LaN(100)/LaSeF(10-10) heterojunction | r2SCAN+rVV10 with HSE06 band edges | valence offset (film less substrate) 1.65 eV | conduction offset (film less substrate) -0.16 eV
MgGeP2(110)/AgAlS2(110) heterojunction, lattice match 3 | HSE06 (remark: this method missed its lab check) | valence offset (film less substrate) 0.98 eV | conduction offset (film less substrate) -0.13 eV